Simulation summary

With r²SCAN, we obtain for Rh2BaSiS6 in P1 a cell volume of 431.6 Å³ and a number of atoms in the cell of 20.

With r²SCAN, we obtain for Al2GaLa8 in C2/m a cell volume (22 atoms) of 690.6 Å³ and a volume per atom of 31.39 Å³.

With r²SCAN, we obtain for Ca6SiGeO2 in Fm-3m a cell volume of 830.6 Å³ and a number of formula units Z of 4.

With r²SCAN, we obtain for Ni3AgAl4 in R3m a cell volume (hexagonal axes) of 334.3 Å³ and a number of formula units Z of 3.

Calculations on PdNi3Si4 in P2_1/m with r²SCAN yield a cell volume (Z = 2) of 202.4 Å³ and a volume per atom of 12.65 Å³.

With r2SCAN+rVV10, we obtain for LaB in Cmcm a cell volume of 177.2 Å³, a number of atoms in the cell of 8 and a volume per atom of 22.15 Å³.

Calculations on Ti2ZrHfO8 in P422 with GGA-PBEsol yield a cell volume (12 atoms) of 124.2 Å³.

Calculations on BaSi5 in P6/mmm with GGA-PBEsol yield a cell volume (Z = 1) of 114.1 Å³.